We ran r2SCAN+rVV10 on HoHg(110) (Pm-3m) grown on Ca2PI(10-14) (R-3m) (remark: this method failed a lab check: work of separation) and found that its work of separation is 0.88 J/m².